Computed values

Formula & Symmetry & Functional & Highest longitudinal-optic (LO) polar mode frequency [cm^-1] \\
\hline
KZn2(BO3)Cl2 & R32, No. 155 & DFT (r2SCAN) & 1330 \\
K$_2$Ni(H$_2$P$_2$O$_7$)$_2$·2H$_2$O & P-1 & r2SCAN+U and HSE06 & 3461 \\
YPSe$_3$S & P-1 & r2SCAN and r2SCAN+rVV10 & 533 \\
Sr2DyRuO6 & P21/c & r2SCAN and HSE06 & 731 \\
SnAu$_2$BaSe$_3$S & P1 & r2SCAN and r2SCAN+rVV10 & 333 \\
Sm3FeAlS7 & P63 & r2SCAN and PBEsol+U & 493 \\
LaZrSbO6 & P-31c & DFT (r2SCAN) & 691 \\
WAgSbO$_6$ & P-31c & DFT (r2SCAN) & 688 \\
inverse spinel Al$_2$NiO$_4$ & P4$_1$22 & r2SCAN+U and HSE06 & 855 \\
TlErTe2 & R-3m & r2SCAN and r2SCAN+rVV10 & 161 \\
FePO$_4$ & Pbca & r2SCAN+U and HSE06 & 1185 \\
BiNiO$_5$As & P-1 & r2SCAN+U and HSE06 & 886 \\